Formula & Symmetry & System & Theory & Orientation-averaged phonon thermal conductivity at 300 K from the Boltzmann transport equation using r²SCAN and a modified mass for one element [W/mK] & Phonon thermal conductivity κ_ph in the highest-κ direction at 300 K, from the Boltzmann equation with r2SCAN and a modified mass for one element [W/mK] & Smallest principal component of the lattice thermal conductivity tensor at 300 K from the Boltzmann transport equation with r²SCAN and a modified mass for one element [W/mK] & r2SCAN-BTE phonon thermal conductivity anisotropy factor (highest/lowest direction) at 300 K after changing the atomic mass of one element & Isotopically pure average lattice thermal conductivity at 300 K (r2SCAN, BTE, one element's mass changed) [W/mK] & Mean phonon Γ/ω at 300 K (r2SCAN BTE, atomic mass of one species altered) [%] \\
\hline
MgGe3O6 & P312 & temperature: 300, mass of: Mg, mass: 112.0 & Boltzmann equation in r²SCAN, with Mg's mass set to 112 & 24.32 & 27.62 & 17.70 & 1.56 & 25.41 & 1.02 \\